Compound  Symmetry  Method  Unit cell volume (16 atoms) [Å³]
BaNiO2  Cmcm  r²SCAN+U  251.2